Calculated properties

When P42/n Zr3Si(100) on Pm-3m LaPb3(100) is calculated with r2SCAN+rVV10, the separation work is 2.27 J/m², the shortest interfacial contact distance is 2.82 angstrom and the interfacial contact potential is -0.673 eV.
We ran r2SCAN+rVV10 on AlN(11-20) [P63mc] covered by LaCrO3(110) [Pnma] and found that its separation work is 2.25 J/m², its shortest interfacial contact distance is 1.77 angstrom and its interfacial dipole is -1.25 eV.
We ran r2SCAN+rVV10 on RbCaF3(100) [Pm-3m] covered by TaP(101) [I41md] (remark: this method failed a lab check: work of separation) and found that its separation work is 0.81 J/m².
When CaSnO3(01-12) [R-3] covered by ZrO2(111) [Fm-3m] is calculated with r2SCAN+rVV10, the separation work is 1.49 J/m², the shortest interfacial contact distance is 2.00 angstrom and the interfacial dipole is 0.74 eV.
We ran r2SCAN+rVV10 on PtSn(10-11) [P63/mmc] covered by TiO(20-1) [C2/m] and found that its separation work is 3.56 J/m², its shortest interfacial contact distance is 2.54 angstrom and its interfacial contact potential is -2.13 eV.
We ran r2SCAN+rVV10 on VNi3(101) [I4/mmm] covered by Pt2Si(101) [I4/mmm] and found that its separation work is 4.19 J/m², its shortest interfacial contact distance is 2.23 angstrom and its interfacial contact potential is 0.19 eV.
When Ta(111) [Im-3m] covered by Rh(111) [Fm-3m] is calculated with r2SCAN+rVV10, the separation work is 5.41 J/m², the shortest interfacial contact distance is 2.44 angstrom and the interfacial contact potential is 1.27 eV.
When Co(0001) on YVO4(110) is calculated with r2SCAN+rVV10 (remark: this method failed a lab check: a work of adhesion's change between two substrates), the ideal work of separation (W_sep) is 1.11 J/m², the work of adhesion W_ad (at most 2γ_metal) is 1.11 J/m² and the wetting angle is 124 °.
We ran r2SCAN+rVV10 on P63/mmc Ti2AlN(0001) on P63/mmc Co(0001) and found that its separation work is 5.36 J/m², its shortest interfacial contact distance is 2.39 angstrom and its interfacial contact potential is -0.11 eV.
We ran r2SCAN+rVV10 on CrN(100) [Fm-3m] covered by NaCl(110) [Fm-3m] and found that its separation work is 0.465 J/m², its shortest interfacial contact distance is 2.60 angstrom and its interfacial dipole is -0.609 eV.
We ran r2SCAN+rVV10 on BaSb2O6(10-11) [P-31m] covered by LiPd(10-11) [P-6m2] (remark: this method failed a lab check: work of separation) and found that its separation work is 1.92 J/m².
When ScAlO3(100) [Pnma] covered by ZnSe(110) [F-43m] is calculated with r2SCAN+rVV10, the separation work is 0.55 J/m², the shortest interfacial contact distance is 1.98 angstrom and the interfacial dipole is 0.81 eV.